First-principles data

BaLaF5 (space group R3m)
functional: r2SCAN meta-GGA
unit-cell volume (hexagonal axes, Z = 3): 321.9 Å³
volume per atom: 15.33 Å³

Ti₂Nb₂CN₃ (space group No. 99)
functional: HSE06 hybrid DFT
unit cell volume: 80.80 Å³
number of formula units Z: 1

MnTeS (space group No. 166)
functional: r2SCAN+rVV10
cell volume (hexagonal axes, 18 atoms): 396.9 Å³

FeSe (space group No. 186)
functional: rev-vdW-DF2
unit-cell volume: 64.67 Å³
number of formula units Z: 2

ScSbO₄ (space group No. 141)
functional: MACE-MPA-0 (machine-learned potential)
unit cell volume: 321.9 Å³
number of atoms in the cell: 24

Sr₂LaIn (space group No. 99)
functional: r2SCAN meta-GGA
conventional cell volume (4 atoms): 167.6 Å³

Ti₄Al₂Bi (space group No. 129)
functional: DFT (PBEsol)
unit cell volume: 243.2 Å³
number of atoms in the cell: 14

CoNi₃Ge₈ (space group No. 123)
functional: SevenNet-l3i5 (machine-learned potential)
volume of the conventional unit cell (Z = 1): 182.7 Å³
volume per atom: 15.22 Å³

WMoPt4 (space group P4/mmm)
functional: PET-OMAD-S (machine-learned potential)
unit cell volume: 90.20 Å³
number of formula units Z: 1
volume per atom: 15.03 Å³

BaB2SnO6 (space group R-3)
functional: DFT (PBEsol)
unit cell volume (hexagonal axes, Z = 3): 386.4 Å³

NaTl(BH₄)₂ (space group No. 166)
functional: r2SCAN meta-GGA
cell volume (hexagonal axes, 36 atoms): 387.0 Å³

V₃Cr₃B₈ (space group No. 25)
functional: r2SCAN meta-GGA
unit-cell volume: 114.5 Å³
number of formula units Z: 1

OsIr (space group No. 123)
functional: r2SCAN meta-GGA
volume of the unit cell (Z = 1): 28.20 Å³

Rb2Pu(PO4)2 (space group P-3)
functional: r2SCAN+U
unit-cell volume: 238.9 Å³
number of atoms in the cell: 13

WMoO₆ (space group No. 99)
functional: DFT (PBE)
cell volume V: 115.5 Å³
number of formula units Z: 1

Mn5FeCr6N12 (space group Cm)
functional: r2SCAN meta-GGA
unit cell volume (48 atoms): 440.2 Å³
volume per atom: 9.170 Å³

Cs₂Te₃ (space group No. 69)
functional: DFT (PBE)
conventional cell volume: 2125 Å³
number of atoms in the cell: 40

Cs₃Ag₂ScCl₈ (space group No. 164)
functional: r2SCAN+rVV10
conventional cell volume (Z = 1): 440.9 Å³

Pb₄SSe₂Te (space group No. 25)
functional: DFT (PBEsol)
unit cell volume (8 atoms): 233.3 Å³

Al₃GaPAs₂Sb (space group No. 1)
functional: DFT (PBEsol)
unit cell volume: 188.5 Å³
number of atoms in the cell: 8
volume per atom: 23.57 Å³

Li₂TaVO₆ (space group No. 146)
functional: CHGNet 0.3.0+D3(BJ) (machine-learned potential)
conventional cell volume (hexagonal axes): 310.5 Å³
number of atoms in the cell: 30
volume per atom: 10.35 Å³

TaMnB₄ (space group No. 191)
functional: r2SCAN meta-GGA
unit cell volume (6 atoms): 51.36 Å³

CrB-type HfAl
functional: r2SCAN meta-GGA
unit cell volume (Z = 4): 149.6 Å³

Ca₃Cu₂O₄Cl₂ (space group No. 139)
functional: r2SCAN+D3(BJ)
volume of the unit cell: 310.1 Å³
number of formula units Z: 2
volume per atom: 14.09 Å³

rocksaline MgMoN₂
functional: r2SCAN meta-GGA
cell volume V: 77.68 Å³
number of formula units Z: 2

HfTaC₂ (space group No. 129)
functional: MACE-MPA-0 (machine-learned potential)
cell volume V (8 atoms): 94.19 Å³
volume per atom: 11.77 Å³

Fr₂Rb₄IBr₅ (space group No. 12)
functional: DFT (PBEsol)
volume of the conventional unit cell: 1066 Å³
number of atoms in the cell: 24

SnSiO₄ (space group No. 65)
functional: LDA+U
unit cell volume: 116.1 Å³
number of formula units Z: 2

WTi₂ (space group No. 2)
functional: DFT (PBEsol)
unit cell volume (Z = 2): 95.64 Å³

Sn₃Pb₃Si₂ (space group No. 156)
functional: DFT-LDA
volume of the conventional unit cell (Z = 1): 244.9 Å³
volume per atom: 30.61 Å³

PbBi₃Fe₃TiO₁₂ (space group No. 146)
functional: MACE-MPA-0 (machine-learned potential)
volume of the conventional unit cell (hexagonal axes, 60 atoms): 787.7 Å³

AlBN₂ (space group No. 115)
functional: PET-OMAD-S (machine-learned potential)
volume of the unit cell (Z = 1): 32.26 Å³